DFT results

formula & symmetry & theory & result \\
\hline
MgPo & F-43m & r²SCAN+rVV10 & max. AOFM for longitudinal acoustic waves 2.54 10⁻¹⁵ s³/kg; maximum Brillouin figure of merit n⁷p²/(ρv) 6.6 10⁻⁹ m² s/kg; maximum stress-optic coefficient 19.3 per TPa \\
wurtsalt ZrZnN$_{2}$ & - & r²SCAN+rVV10 & max. AOFM for longitudinal acoustic waves 2.65 10⁻¹⁵ s³/kg; maximum Brillouin figure of merit n⁷p²/(ρv) 116 10⁻⁹ m² s/kg; dn_avg/dP -1.50 10⁻³ per GPa; maximum stress-optic coefficient 9.51 per TPa \\